Simulation summary

tetragonal Ca2 Ga4 Ni1 Rh3 (space group P4̄m2, No. 115) by DFT (r2SCAN) → avg. Bader charge (Ca) 1.43 e, avg. Bader charge (Ni) -0.37 e, avg. Bader charge (Rh) -1.09 e, avg. Bader charge (Ga) 0.20 e
rhombohedral Cd1 Cl6 Si1 (space group R3̄, No. 148) by evGW@r2SCAN → computed E_gap 5.27 eV
tetragonal Br7 Mn2 Rb3 (space group I4/mmm, No. 139), V_Br× (site 1 of 3), 24-atom host supercell by DFT-PBEsol (remark: not the ground state; doubtful) → total magnetic moment per cell 19.07 μB
α-quartz silicon dioxide, C_O-As_Si by PBE0 (remark: As_Si–C_O(+1) can rearrange into a lower defect; As_Si–C_O can rearrange into a lower defect; the host may rearrange around As_Si–C_O(+2)) → charge-state transition level (2+/1+) referenced to the VBM 1.38 eV
Na3Ba2CaP2As (space group Amm2), on the lattice of Na3Ba2CaP2Sb by AM05 → computed minimum direct energy gap 1.059 eV
monoclinic Cu1 Ga1 S1 Te1 (space group Cc, No. 9) by HSE06+SOC → intrinsic S(900 K) along the σ_max axis -593 uV/K, zero-doping Seebeck coefficient at 900 K in the second most conductive principal direction -578 uV/K, intrinsic S at T = 900 K along the principal axis with the smallest σ -456 uV/K
tetragonal Cd1 Pt2 Sc1 (space group P4/mmm, No. 123) by PBEsol+SOC → average DOS within approximately ±0.2 eV of the Fermi level 0.270 states/eV per atom, mean carrier speed at the Fermi energy 7.370 10⁵ m/s
η-Mo₄Ni₂C by DFT (r2SCAN) → stiffness coefficient c11 482 GPa, stiffness coefficient c12 193 GPa, stiffness coefficient c44 126 GPa